Simulation summary

Calculations on hexagonal intermetallic TaFeGa (space group P-62m, #189) with r2SCAN yield a volume of the unit cell (9 atoms) of 128.0 Å³.

Calculations on cubic intermetallic MgHfPt<sub>2</sub> (space group Fm-3m, #225) with r2SCAN yield a volume of the unit cell of 272.0 Å³, a number of formula units Z of 4 and a volume per atom of 17.00 Å³.

With r2SCAN, we obtain for rhombohedral intermetallic La<sub>2</sub>Rh (space group R-3m, #166) a volume of the unit cell (hexagonal axes) of 289.9 Å³ and a number of atoms in the cell of 9.

With r2SCAN, we obtain for orthorhombic intermetallic Zr<sub>3</sub>In (space group Cmcm, #63) a volume of the unit cell (Z = 4) of 373.6 Å³.

With PBEsol, we obtain for tetragonal copper magnesium arsenide CuMgAs (space group P4/nmm, #129) a volume of the unit cell of 100.4 Å³, a number of atoms in the cell of 6 and a volume per atom of 16.73 Å³.

Calculations on monoclinic ordered Hg<sub>0.5</sub>Zn<sub>0.5</sub>Te (space group C2/m, #12) with PET-OMAD-S+D3(BJ) (machine-learned potential) yield a volume of the unit cell of 443.3 Å³ and a number of atoms in the cell of 16.

With r2SCAN, we obtain for monoclinic SnSr<sub>2</sub>O<sub>2</sub>SeS (space group Cm, #8) a volume of the unit cell (Z = 2) of 290.8 Å³.

With optB88-vdW, we obtain for NaTl-type ZnLi a volume of the unit cell (Z = 8) of 227.3 Å³ and a volume per atom of 14.21 Å³.

Calculations on Ba3LaCu4OSe4F3 (space group P-1) with r2SCAN yield a volume of the unit cell of 637.1 Å³, a number of atoms in the cell of 32 and a volume per atom of 19.91 Å³.

Calculations on orthorhombic sodium sulfide Na<sub>2</sub>S (space group Pnma, #62) with PBEsol yield a volume of the unit cell of 252.7 Å³ and a number of formula units Z of 4.

Calculations on cubic magnesium nickel oxide Mg<sub>3</sub>NiO<sub>4</sub> (space group Pm-3m, #221) with PBE (remark: not the ground state) yield a volume of the unit cell (Z = 1) of 75.51 Å³.

Calculations on monoclinic ordered Sr0.5Ca1.5Si0.5Ge0.5 (space group Cm, #8) with r2SCAN yield a volume of the unit cell of 1400 Å³ and a number of atoms in the cell of 48.

Calculations on cubic thorium nickel phosphide Th<sub>3</sub>Ni<sub>3</sub>P<sub>4</sub> (space group I-43d, #220) with r2SCAN yield a volume of the unit cell (40 atoms) of 728.0 Å³ and a volume per atom of 18.20 Å³.

Calculations on monoclinic Sn<sub>3</sub>WS<sub>5</sub>Se<sub>3</sub> (space group Pm, #6) with r2SCAN+rVV10 yield a volume of the unit cell (Z = 1) of 283.8 Å³.

Calculations on LaRhAl4Si2 (space group P4/mmm) with SG4 yield a volume of the unit cell (Z = 1) of 142.4 Å³.

Calculations on monoclinic tin lead zinc selenide Sn<sub>4</sub>PbZnSe<sub>6</sub> (space group C2/m, #12) with PBEsol yield a volume of the unit cell of 611.1 Å³ and a number of atoms in the cell of 24.

With HSE06, we obtain for hexagonal strontium calcium selenide Sr<sub>5</sub>CaSe<sub>6</sub> (space group P-62m, #189) a volume of the unit cell of 362.7 Å³ and a number of formula units Z of 1.

With MACE-MPA-0 (machine-learned potential), we obtain for monoclinic intermetallic Nb<sub>8</sub>AgPd<sub>3</sub> (space group C2/m, #12) a volume of the unit cell (24 atoms) of 412.5 Å³.

Calculations on hexagonal intermetallic LuIr (space group P6<sub>3</sub>/mmc, #194) with MACE-MPA-0 (machine-learned potential) (remark: doubtful: it relaxed to a cell whose proportions differ from the given one's by over 8%) yield a volume of the unit cell (4 atoms) of 86.93 Å³ and a volume per atom of 21.73 Å³.

Calculations on tetragonal calcium zinc silicide CaZnSi (space group I4<sub>1</sub>md, #109) with N12 yield a volume of the unit cell (Z = 4) of 240.5 Å³.

With PET-OMat-S+D3(BJ) (machine-learned potential), we obtain for SiS2 (space group Pa-3) a volume of the unit cell of 183.0 Å³ and a number of atoms in the cell of 12.

With MACE-MPA-0 (machine-learned potential), we obtain for tetragonal indium aluminum nitride InAl<sub>2</sub>N<sub>3</sub> (space group I-4m2, #119) a volume of the unit cell of 145.8 Å³, a number of formula units Z of 2 and a volume per atom of 12.15 Å³.

With r2SCAN, we obtain for NiZn2 (space group C2/m) a volume of the unit cell of 295.4 Å³ and a number of formula units Z of 8.

Calculations on tetragonal ordered SrS<sub>0.5</sub>Se<sub>0.5</sub> (space group P4/mmm, #123) with PBEsol yield a volume of the unit cell of 112.8 Å³ and a number of atoms in the cell of 4.